r2SCAN meta-GGA predicts that ZrNb2Co (#11) has a permittivity at 633 nm (ε1) of -6.0 and a permittivity at 633 nm (ε2) of 33.
r2SCAN meta-GGA gives SrMgGe3 (Cmcm) a permittivity at 633 nm (ε1) of 5.7 and a permittivity at 633 nm (ε2) of 12.
r2SCAN meta-GGA predicts that Ag2Au3Zn2 (#12) has a permittivity at 633 nm (ε1) of -17 and a permittivity at 633 nm (ε2) of 6.5.
r2SCAN meta-GGA predicts that Zr5Sb3N (#193) has a permittivity at 633 nm (ε1) of 0.75 and a permittivity at 633 nm (ε2) of 19.
r2SCAN+rVV10 gives ScTe2 (#71) a permittivity at 633 nm (ε1) of 9.2 and a permittivity at 633 nm (ε2) of 5.5.
r2SCAN meta-GGA gives TaNi4Ag (#216) a permittivity at 633 nm (ε1) of -7.8 and a permittivity at 633 nm (ε2) of 22.
r2SCAN meta-GGA predicts that La3ZrN4 (#65) has a permittivity at 633 nm (ε1) of 4.9 and a permittivity at 633 nm (ε2) of 2.8.
r2SCAN meta-GGA gives Pd4CuAg4 (I4/mmm) a permittivity at 633 nm (ε1) of -7.1 and a permittivity at 633 nm (ε2) of 15.
r2SCAN meta-GGA gives Ca2MgIn8 (#123) a permittivity at 633 nm (ε1) of -24 and a permittivity at 633 nm (ε2) of 16.
r2SCAN meta-GGA gives MgRh2Ga (Fm-3m) a permittivity at 633 nm (ε1) of -1.4 and a permittivity at 633 nm (ε2) of 16.
r2SCAN meta-GGA gives Ag3GeI2F6 (#12) a permittivity at 633 nm (ε1) of 2.5 and a permittivity at 633 nm (ε2) of 0.76.
r2SCAN meta-GGA predicts that MgZrFe4 (F-43m) has a permittivity at 633 nm (ε1) of -0.83 and a permittivity at 633 nm (ε2) of 22.